Computed values

Crystal, Symmetry, Theory, g(EF) [per eV per atom]
Y2ScIn3Te6, C2/m, r2SCAN+rVV10, 0.046